At the DFT-PBEsol level, MgCdGe₂As₄ (I-4, No. 82) shows a cell volume of 396.8 Å³ and a number of formula units Z of 2. According to DFT-r2SCAN, intermetallic Sc₃Pd₂Zn (P4/mmm, No. 123) has a conventional cell volume of 108.2 Å³, a number of formula units Z of 1 and a volume per atom of 18.03 Å³. According to DFT-r2SCAN, the platinum boride Pt₄B₃ (P-3m1, No. 164) has a unit cell volume (7 atoms) of 83.65 Å³ and a volume per atom of 11.95 Å³. According to r²SCAN+rVV10, CeCu4Al8 (I4/mmm) has a unit cell volume of 394.4 Å³, a number of atoms in the cell of 26 and a volume per atom of 15.17 Å³. According to DFT-HSE06, Y2AuAg3 (P4mm) has a unit-cell volume of 128.1 Å³, a number of formula units Z of 1 and a volume per atom of 21.35 Å³. At the DFT (LDA) level, Al₆P₃As₂Sb (P3m1, No. 156) shows a conventional cell volume (12 atoms) of 265.1 Å³ and a volume per atom of 22.09 Å³. According to DFT-PBEsol, the erbium cobalt silicide ErCoSi (P4/nmm, No. 129) has a unit cell volume of 99.82 Å³ and a number of atoms in the cell of 6. At the BEEF-vdW level, the cesium bismuth chloride CsBiCl₆ (R-3m, No. 166) shows a cell volume V (hexagonal axes) of 899.2 Å³ and a number of atoms in the cell of 24.